According to DFT-r2SCAN, LiMgCuGa (F-43m) (spin-orbit: if heavy) has a phonon-limited resistivity at 300 K along the best direction in r2SCAN, with any correction for spin-orbit coupling of 5.82 μΩ cm, a ratio of the highest to the lowest resistivity by direction in r2SCAN, with any correction for spin-orbit coupling of 1.00, a phonon-limited resistivity at 77 K by Ziman's formula in r2SCAN, with any correction for spin-orbit coupling of 0.86 μΩ cm, a rise of the phonon-limited resistivity with temperature at 300 K in r2SCAN, with any correction for spin-orbit coupling of 0.375 % per K, a Drude lifetime of the electrons at 300 K in r2SCAN, with any correction for spin-orbit coupling of 15.6 fs and a plasma energy in r2SCAN, with any correction for spin-orbit coupling of 7.34 eV.